PBEsol+DMFT predicts that Ni₂B [I4/mcm] (-2.4% uniaxial strain along [001]) has an electronic specific-heat coefficient γ of 5.868 mJ/(mol K²).
DFT (r2SCAN) predicts that ZrTi2GaN [P4/mmm] has a hull distance of 112 meV per atom, an atomisation energy per atom of 5.61 eV atom⁻¹, an electronic density of states at the Fermi level N(EF) of 0.43 per eV per atom, a bare electronic specific heat coefficient γ of 5.05 mJ/(mol K²) and a ρ of 5.98 g/cm³.
In the lab, NbB2 (P6/mmm) shows a standard entropy of 37.7 J/(mol K) (298 K). PET-OMAD-S (machine-learned potential) predicts that AlB2-type NbB₂ [P6/mmm] has an entropy at 298.15 K of 40.65 J/(mol K).
DFT (r2SCAN) gives Hf₈N₅ [P-4m2] a hull distance of 76 meV per atom, an atomisation energy per atom of 7.23 eV atom⁻¹, an electronic density of states at the Fermi level N(EF) of 0.43 per eV per atom, a bare electronic specific heat coefficient γ of 13.3 mJ/(mol K²), a ρ of 13.42 g/cm³ and an energy of formation including the spin-orbit interaction of -1.475 eV atom⁻¹.